Computed values

r2SCAN meta-GGA predicts that YMg2Cu9 (space group P63/mmc) has a rms displacement along one axis at 298 K (Y) of 0.092 Å, a rms displacement along one axis at 298 K (Mg) of 0.097 Å and a rms displacement along one axis at 298 K (Cu) of 0.087 Å.